First-principles data

Li1 N1 V1 (space group P4/nmm) was studied in r2SCAN, where its unit-cell volume equals 58.08 Å³ and its number of formula units Z equals 2. Within LDA, ordered Hf$_{0.25}$Zr$_{0.75}$O$_{2}$ (space group C2/m) is found to have a unit-cell volume (24 atoms) of 250.6 Å³. Within r2SCAN, C3 Sc2 W1 (space group C2/m) is found to have a unit cell volume (24 atoms) of 275.3 Å³. Within MACE-MPA-0 (machine-learned potential), Sc3In3GaN7 (space group R3m) is found to have a volume of the conventional unit cell (hexagonal axes, 42 atoms) of 499.4 Å³ and a volume per atom of 11.89 Å³. Co1 S4 V2 (space group Fd$\bar{3}$m) was studied in r2SCAN, where its unit cell volume (56 atoms) equals 981.1 Å³. Within HSE06, B3 Lu1 O9 Sr3 (space group P1) is found to have a conventional cell volume of 430.4 Å³ and a number of atoms in the cell of 32. N1 Zn1 Zr3 (space group Pm$\bar{3}$m) was studied in PBEsol, where its volume of the conventional unit cell (Z = 1) equals 85.09 Å³ and its volume per atom equals 17.02 Å³. Ba1 Nb2 O6 Sr1 (space group Fm$\bar{3}$m) was studied in r2SCAN, where its conventional cell volume equals 539.3 Å³, its number of atoms in the cell equals 40 and its volume per atom equals 13.48 Å³.